Computed values

[hybrid DFT (HSE06)] Fischer's salt (K3CoN6O12), point defect H_i (q = 0), 44-atom cell: calculated energy gap between occupied and unoccupied states = 2.672 eV, net μ_spin per cell = 1 μ_B, largest single-site spin moment (m_max) = 0.261 μ_B